r2SCAN and r2SCAN+rVV10 run on orthorhombic MgBeTe2 (Pmn2_1) (remark: signs depend on the cell's orientation) finished: r23 Pockels coefficient = -0.85 pm/V, r42 Pockels coefficient = -0.63 pm/V, r33 Pockels coefficient = -0.36 pm/V, r13 Pockels coefficient = 0.04 pm/V, r51 Pockels coefficient = 0.04 pm/V